Task: estimate the r2SCAN result for CsIr<sub>2</sub>Al<sub>9</sub> (space group P4/mbm).
Answer: net magnetic moment 0.00 μB/formula unit

Q: What does r2SCAN give for VFe<sub>4</sub>Co<sub>3</sub> (space group R-3m)?
A: The net moment per formula unit is 14.62 μB.

Q: What does r2SCAN give for CoPt<sub>2</sub>Ni (space group C2/m) (remark: another spin order may be lower)?
A: The net moment is 3.30 μB/formula unit.

Q: What does HISS give for FePd<sub>3</sub>Ag (space group Cmcm) (remark: doubtful: it relaxed to a cell whose proportions differ from the given one's by over 8%; another spin order may be lower)?
A: The net moment per formula unit is 3.91 μB.

Q: What does r²SCAN+rVV10 give for Rb<sub>2</sub>MnGeS<sub>4</sub> (space group I-42m)?
A: The total magnetic moment is 0.00 μB per formula unit.

Q: What does r2SCAN give for Cu<sub>2</sub>SiO<sub>3</sub> (space group Amm2)?
A: The total spin moment per formula unit is 0.00 μB.

Q: What does r²SCAN+rVV10 give for NaLi<sub>3</sub>S<sub>2</sub> (space group Pmc2<sub>1</sub>)?
A: The magnetic moment is 0.00 μB/formula unit.

Q: What does r2SCAN give for YCo<sub>2</sub>RhB<sub>2</sub> (space group Cmmm)?
A: The magnetic moment is 0.00 μB per formula unit.

Q: What does r²SCAN+rVV10 give for Hg3Se2S (space group C2)?
A: The net magnetisation is 0.00 μB per formula unit.

Task: estimate the r2SCAN result for KAlS<sub>2</sub> (space group P-43m).
Answer: net moment per formula unit 0.00 μB

Task: estimate the PBE result for Rh<sub>4</sub>Pt<sub>4</sub>B (space group I4/mmm).
Answer: net moment per formula unit 0.00 μB

Q: What does r2SCAN give for Li<sub>2</sub>ZrF<sub>6</sub> (space group Fddd)?
A: The total spin moment is 0.00 μB/formula unit.

Task: estimate the PBEsol result for Co$_{2}$PrB$_{2}$ (space group I4/mmm) (remark: other calculations of this phase find no net moment).
Answer: magnetic moment 1.82 μB per formula unit

Task: estimate the PBE result for GaVS2Se2 (space group P-6m2) (remark: another spin order may be lower).
Answer: magnetic moment per formula unit 1.29 μB

Task: estimate the r²SCAN+U result for YNi<sub>2</sub>ScO<sub>6</sub> (space group R3).
Answer: net magnetic moment 2.0 μB per formula unit

Q: What does rev-vdW-DF2 give for MnPO<sub>3</sub> (space group C2/m) (remark: another spin order may be lower)?
A: The net magnetisation is 5.0 μB per formula unit.

Task: estimate the r2SCAN result for Pm<sub>15</sub>AsSe<sub>8</sub>O<sub>48</sub> (space group P1) (remark: 4f moments left out).
Answer: net moment 0.00 μB/formula unit

Q: What does r2SCAN give for Cs2Ta3ReO12 (space group R3m)?
A: The total spin moment is 0.00 μB/formula unit.

Q: What does r²SCAN+D4 give for Bi<sub>2</sub>WO<sub>6</sub> (space group Aea2)?
A: The magnetic moment is 0.00 μB per formula unit.

Q: What does r2SCAN give for KV<sub>2</sub>P<sub>2</sub> (space group I4/mmm)?
A: The net magnetisation is 0.00 μB per formula unit.

Task: estimate the r2SCAN result for VMn2Co3Ge3 (space group Pnma) (remark: the magnetic order is undecided).
Answer: magnetic moment 10.27 μB per formula unit

Q: What does r2SCAN give for Li<sub>2</sub>PbO<sub>3</sub> (space group C2/m)?
A: The magnetic moment is 0.00 μB/formula unit.

Task: estimate the HSE06 result for MnNi<sub>4</sub>Ge (space group C2/m) (remark: other calculations of this phase find no net moment).
Answer: net magnetisation 6.26 μB per formula unit

Q: What does GAM give for NbMn<sub>4</sub>Co (space group F-43m) (remark: another spin order may be lower)?
A: The total spin moment per formula unit is 10.72 μB.

Q: What does r²SCAN+U give for Mn<sub>3</sub>ScAl<sub>4</sub>O<sub>12</sub> (space group Im-3)?
A: The magnetic moment is 0.00 μB/formula unit.

Task: estimate the r2SCAN result for Pd<sub>4</sub>SiAs (space group Pnma).
Answer: total spin moment 0.00 μB/formula unit

Q: What does r2SCAN give for Rb<sub>2</sub>KPuO<sub>5</sub> (space group Immm)?
A: The net magnetic moment is 0.00 μB per formula unit.

Task: estimate the r2SCAN result for Ti<sub>4</sub>VCN<sub>4</sub> (space group I4/mmm).
Answer: net moment per formula unit 0.00 μB

Q: What does HSE06 give for CrMnO<sub>2</sub>F<sub>2</sub> (space group Cmmm) (remark: another spin order may be lower)?
A: The magnetic moment is 7.00 μB/formula unit.

Task: estimate the r²SCAN+rVV10 result for ZnGa<sub>4</sub> (space group P4/mmm).
Answer: total magnetic moment 0.00 μB per formula unit

Q: What does r2SCAN give for TiTa3N6 (space group R3)?
A: The total magnetic moment is 0.00 μB per formula unit.

Task: estimate the WC result for V<sub>2</sub>O<sub>3</sub> (space group Ia-3) (remark: other calculations of this phase find no net moment).
Answer: magnetic moment 4.0 μB per formula unit